Computed values

Sc₂Ir in No. 139 | optPBE-vdW | wavenumber of the lowest-lying optical phonon at the Brillouin zone centre (negative if imaginary) 142.4 1/cm
Li₂CrThN₄ in No. 121, spin polarisation off | DFT (r2SCAN) | ρ 6.48 g/cm^3 | cohesive energy per atom 4.99 eV atom⁻¹